Simulation summary

Task: estimate the r²SCAN+U+rVV10 result for Rb2LiNiCl6 (#164).
Answer: average Bader charge of Rb 0.88 e, average Bader charge of Li 0.90 e, average Bader charge of Ni 1.16 e and average Bader charge of Cl -0.64 e

Q: What does r²SCAN give for LaNi2Au3 (P6/mmm)?
A: The average Bader charge of La is 1.66 e, the average Bader charge of Ni is 0.01 e and the average Bader charge of Au is -0.56 e.

Q: What does r²SCAN+U give for Li2CoCrO4 (#10)?
A: The average Bader charge of Li is 0.90 e, the average Bader charge of Co is 1.47 e, the average Bader charge of Cr is 1.82 e and the average Bader charge of O is -1.27 e.

Task: estimate the r²SCAN+rVV10 result for Y8Sb3AsTe4 (R-3m).
Answer: average Bader charge of Y 1.70 e, average Bader charge of Sb -1.88 e, average Bader charge of As -2.03 e and average Bader charge of Te -1.49 e

Task: estimate the r²SCAN+rVV10 result for BaSrZn (#129).
Answer: average Bader charge of Ba 0.71 e, average Bader charge of Sr 0.96 e and average Bader charge of Zn -1.67 e

Task: estimate the r²SCAN result for Lu5Rh3 (#193).
Answer: average Bader charge of Lu 1.33 e and average Bader charge of Rh -2.22 e

Q: What does r²SCAN+U give for Fe2GaO2(BO3) (#55)?
A: The average Bader charge of Fe is 1.47 e, the average Bader charge of Ga is 2.00 e, the average Bader charge of B is 2.41 e and the average Bader charge of O is -1.47 e.

Q: What does r²SCAN give for Gd4RuCd (#216)?
A: The average Bader charge of Gd is 0.91 e, the average Bader charge of Ru is -2.34 e and the average Bader charge of Cd is -1.25 e.

Task: estimate the r²SCAN result for La2Pt4Ga3Sb (P-4m2).
Answer: average Bader charge of La 1.68 e, average Bader charge of Pt -1.26 e, average Bader charge of Ga 0.46 e and average Bader charge of Sb 0.31 e

Q: What does r²SCAN give for SrRuZnGa2 (#123)?
A: The average Bader charge of Sr is 1.41 e, the average Bader charge of Ru is -1.13 e, the average Bader charge of Zn is -0.09 e and the average Bader charge of Ga is -0.09 e.

Q: What does r²SCAN+rVV10 give for La4IrTe2Se (#10)?
A: The average Bader charge of La is 1.54 e, the average Bader charge of Ir is -2.11 e, the average Bader charge of Te is -1.31 e and the average Bader charge of Se is -1.43 e.

Task: estimate the r²SCAN result for Ag(O2)F (#20).
Answer: average Bader charge of Ag 0.96 e, average Bader charge of O -0.11 e and average Bader charge of F -0.74 e

Q: What does r²SCAN give for ScZr2GaC (#123)?
A: The average Bader charge of Sc is 1.50 e, the average Bader charge of Zr is 1.37 e, the average Bader charge of Ga is -1.86 e and the average Bader charge of C is -2.38 e.

Q: What does r²SCAN+U give for MnAmSbO6 (P-31c)?
A: The average Bader charge of Mn is 2.01 e, the average Bader charge of Am is 2.27 e, the average Bader charge of Sb is 3.05 e and the average Bader charge of O is -1.22 e.

Task: estimate the r²SCAN result for Ca5Ta4O15 (P-3c1).
Answer: average Bader charge of Ca 1.62 e, average Bader charge of Ta 2.99 e and average Bader charge of O -1.34 e

Task: estimate the r²SCAN+rVV10 result for FeTc2O8 (#12).
Answer: average Bader charge of Fe 1.81 e, average Bader charge of Tc 2.59 e and average Bader charge of O -0.87 e

Q: What does r²SCAN+rVV10 give for La2Y2CBi2 (#139)?
A: The average Bader charge of La is 1.37 e, the average Bader charge of Y is 1.60 e, the average Bader charge of C is -2.21 e and the average Bader charge of Bi is -1.86 e.

Q: What does r²SCAN give for InAsO4·H2O (#2)?
A: The average Bader charge of In is 2.10 e, the average Bader charge of H is 0.65 e, the average Bader charge of As is 2.85 e and the average Bader charge of O is -1.25 e.

Q: What does r²SCAN give for Ta4Nb2Ga3C3 (#15)?
A: The average Bader charge of Ta is 1.35 e, the average Bader charge of Nb is 1.26 e, the average Bader charge of Ga is -0.68 e and the average Bader charge of C is -1.96 e.

Task: estimate the r²SCAN+U result for Mn8PoO16 (P-1).
Answer: average Bader charge of Mn 1.97 e, average Bader charge of Po 1.55 e and average Bader charge of O -1.08 e

Task: estimate the r²SCAN result for Ca2Zn6Ga (#164).
Answer: average Bader charge of Ca 1.34 e, average Bader charge of Zn -0.33 e and average Bader charge of Ga -0.71 e

Task: estimate the r²SCAN+U result for eldfellite-type NaV(SO4)2.
Answer: average Bader charge of Na 0.92 e, average Bader charge of V 2.08 e, average Bader charge of S 4.10 e and average Bader charge of O -1.40 e

Task: estimate the r²SCAN result for YMnSi2 (#63).
Answer: average Bader charge of Y 1.64 e, average Bader charge of Mn 0.11 e and average Bader charge of Si -0.87 e

Q: What does r²SCAN give for Ni9PdSb2 (#123)?
A: The average Bader charge of Ni is -0.03 e, the average Bader charge of Pd is -0.39 e and the average Bader charge of Sb is 0.32 e.